{"compound": "trigonal Ti4Ga2CN", "space_group": "P-3m1", "method": "DFT (r2SCAN)", "computed bandgap [eV]": 0.00}